In experiments on NiFe2O4 (spinel, Fd-3m), the bulk modulus is 182 GPa. At the r2SCAN+U level, NiFe2O4 in C2/m shows an incompressibility of 191 GPa.